Simulation summary

- K2Li2CdF6 in C2/m: r2SCAN energy above the convex hull 69 meV atom⁻¹, cohesive energy E_c 3.87 eV atom⁻¹, calculated density 3.19 g/cm³
- In₂Pd₆Te in P6̄2m, No. 189: r2SCAN DOS at E_F 0.22 per eV per atom
- CLa₂S in R3̄m, No. 166: HSE06 computed minimum direct band gap 0.27 eV, computed E_g (with SOC) 0.19 eV, computed SOC-corrected minimum direct gap 0.19 eV
- MoRe₃S₄Te₄ in R3m, No. 160: MACE-MPA-0 (machine-learned potential) shear modulus (VRH average) 42.49 GPa, polycrystalline Young's modulus (Hill) 110.2 GPa, elastic tensor component C11 144.8 GPa, elastic tensor component C12 62.02 GPa, elastic tensor component C13 62.66 GPa, elastic tensor component C33 150.1 GPa